DFT results

## Mn6Ga2SnSi3 (Cmmm, #65)
PBEsol+DMFT results
γ: 190.4 mJ/(mol K²)

## Sc12CuIn3 (P4/mmm, #123)
r2SCAN results
formation energy relative to the convex hull: 71 meV per atom
cohesive energy (E_coh): 3.97 eV atom⁻¹
DOS at E_F: 0.74 per eV per atom
γ_bare: 28.0 mJ/(mol K²)
density ρ: 4.38 g/cc

## LuHf3Be4Ge3Si (P-6m2, #187)
r2SCAN, harmonic, at constant volume results
harmonic heat capacity C_V at 298 K (r2SCAN): 246 J/(mol K)

## Ta5W4Ir (P4/mmm)
r2SCAN results
formation energy relative to the convex hull: 73 meV per atom
cohesive energy (E_coh): 8.09 eV atom⁻¹
DOS at E_F: 0.51 per eV per atom
γ_bare: 12.1 mJ/(mol K²)
density ρ: 18.23 g/cc
ΔE_f with SOC: -0.218 eV atom⁻¹

## Pu2Rh3Si (R-3m, #166)
r2SCAN results
formation energy relative to the convex hull: 0.0 meV per atom
cohesive energy (E_coh): 5.47 eV atom⁻¹
DOS at E_F: 0.75 per eV per atom
γ_bare: 10.62 mJ/(mol K²)
density ρ: 13.28 g/cc
ΔE_f with SOC: -0.916 eV atom⁻¹

## K6InS4 (P6_3mc, #186)
r2SCAN+rVV10 results
formation energy relative to the convex hull: 45 meV per atom
cohesive energy (E_coh): 3.05 eV atom⁻¹
DOS at E_F: 0.12 per eV per atom
γ_bare: 3.2 mJ/(mol K²)
density ρ: 2.34 g/cc

## Sr2CaPd4Sb3 (P-4m2, #115)
r2SCAN results
formation energy relative to the convex hull: 47 meV per atom
cohesive energy (E_coh): 3.87 eV atom⁻¹
DOS at E_F: 0.46 per eV per atom
γ_bare: 10.8 mJ/(mol K²)
density ρ: 6.98 g/cc
ΔE_f with SOC: -0.896 eV atom⁻¹

## Ca3Ir4Ge4 (I-43m, #217)
r2SCAN results
Cv (T = 50 K): 92 J/(mol K)
Cv (T = 100 K): 184 J/(mol K)
Cv (T = 200 K): 243 J/(mol K)
Cv (T = 298 K): 260 J/(mol K)
Cv (T = 600 K): 271 J/(mol K)
Cv (T = 1000 K): 273 J/(mol K)